| formula | symmetry | functional | heat capacity Cv at 50 K [J/(mol K)] | heat capacity Cv at 100 K [J/(mol K)] | heat capacity Cv at 200 K [J/(mol K)] | heat capacity Cv at 298 K [J/(mol K)] | heat capacity Cv at 600 K [J/(mol K)] | heat capacity Cv at 1000 K [J/(mol K)] |
|---|---|---|---|---|---|---|---|---|
| La2CoGaO6 | R-3 | r2SCAN+U | 31 | 84 | 160 | 198 | 234 | 244 |
| La4Ge3S12 | R3c | r2SCAN | 131 | 266 | 390 | 429 | 462 | 469 |
| CuPt2RhO6 | Cmmm | r2SCAN | 28 | 76 | 145 | 185 | 229 | 242 |
| CsCN7 | P212121 | r2SCAN | 55.8 | 81.0 | 106.2 | 127.8 | 175.5 | 201.6 |